compound & symmetry & theory & remark & result \\
\hline
NdMn2Ge2 & I4/mmm & r2SCAN meta-GGA & 4f moments left out & net moment per formula unit 0.00 μB \\
Ra2LaPaO6 & R-3 & r2SCAN meta-GGA & - & magnetic moment 0.00 μB per formula unit \\
TlIn2S4 & Fd-3m & r2SCAN meta-GGA & - & total spin moment per formula unit 0.00 μB \\
NaNi2S3 & P-3m1 & r²SCAN+rVV10 & - & magnetic moment 0.00 μB per formula unit \\
Ti3PtAu2 & P4/mmm & GGA-PBEsol & another spin order may be lower & magnetic moment 0.76 μB/formula unit \\
Nb4GaC2 & P63/mmc & r2SCAN meta-GGA & - & net moment 0.00 μB/formula unit \\
La11LuY12O24(O2)12 & Cm & r2SCAN meta-GGA & - & total magnetic moment 0.00 μB/formula unit \\
VNi2Te6 & C2/m & DFT-LDA & another spin order may be lower & total spin moment 1.79 μB per formula unit \\
Ce4SbTe3 & I4/mmm & r²SCAN+rVV10 & - & magnetic moment 4.82 μB/formula unit \\
Pt2NiCu & P-6m2 & LDA (VWN) & another spin order may be lower & magnetic moment 1.06 μB/formula unit \\
ErNi6Si4 & P-6m2 & r2SCAN meta-GGA & 4f moments left out & magnetic moment 0.00 μB per formula unit \\
Ca2AuP & Fm-3m & r2SCAN meta-GGA & - & magnetic moment 0.00 μB per formula unit \\
TaMn2 & P6_3/mmc & r2SCAN meta-GGA & - & total spin moment 0.00 μB per formula unit \\
(C7H13N)(CBr4) & R3m & r²SCAN+D4 & - & net magnetic moment 0.00 μB/formula unit \\
rock salt titanium carbide & - & r2SCAN meta-GGA & - & magnetic moment 0.00 μB/formula unit \\
L12 CrPt3 & Pm-3m & GGA-PBE & - & total spin moment 2.7 μB per formula unit \\
BaLa2Ga2As4 & P-1 & r2SCAN meta-GGA & - & net moment 0.00 μB per formula unit \\
Ti3Al3C & Fd-3m & r2SCAN meta-GGA & - & total spin moment per formula unit 0.00 μB \\
ScTe2 & P-3m1 & r²SCAN+rVV10 & - & net moment 0.00 μB per formula unit \\
CsTl2F3 & P21/m & r²SCAN+rVV10 & - & magnetic moment 0.00 μB per formula unit \\
Sc3Te2Se & C2/m & r²SCAN+rVV10 & - & magnetic moment per formula unit 0.00 μB \\
Pt2In2Sn & P6_3/mmc & r2SCAN meta-GGA & - & magnetic moment 0.00 μB/formula unit \\
Ni3Sn4 & C2/m & r2SCAN meta-GGA & - & net magnetic moment 0.00 μB/formula unit \\
Mn4SSe3 & Amm2 & GGA-PBEsol & not the ground state & magnetic moment 19.30 μB/formula unit \\
FeSbSe & Pmn21 & r2SCAN meta-GGA & - & total magnetic moment 0.00 μB per formula unit \\
Gd5Pt2In4 & Pbam & r2SCAN meta-GGA & the magnetic order is undecided & total magnetic moment per formula unit 8.04 μB \\
Te2I (ditellurium iodide) & Pbam & r²SCAN+D4 & - & magnetic moment per formula unit 0.00 μB \\
CsVSb & P4/nmm & PBEsol+SOC & - & magnetic moment per formula unit 0.00 μB \\
NaZnSb (sodium zinc antimonide) & P6_3mc & HSE06 hybrid DFT & - & magnetic moment 0.00 μB/formula unit \\
Y4MnGa12 & Im-3m & r2SCAN meta-GGA & - & magnetic moment 2.45 μB per formula unit \\
Ti4Ir5Ni & P4/mmm & r²SCAN+rVV10 & doubtful & net moment 0.42 μB/formula unit \\
Co3Ni & R-3m & DFT-LDA & - & net magnetic moment 5.25 μB/formula unit \\